DFT results

MoAlB4 (Immm, No. 71) by PBEsol+DMFT => electronic heat capacity coefficient γ 4.926 mJ/(mol K²)
Hf2V3Pt (R-3m, No. 166), -1.5% uniaxial strain along [0001] by PBEsol+DMFT => electronic heat capacity coefficient γ 15.744 mJ/(mol K²)
Ta2MoSe4Te2 (P3m1, No. 156), +3% biaxial strain in the (0001) plane by PBEsol+DMFT => electronic heat capacity coefficient γ 16.155 mJ/(mol K²)
Hf3Mn2Pd (P4/mmm) by PBEsol+DMFT => electronic heat capacity coefficient γ 11.562 mJ/(mol K²)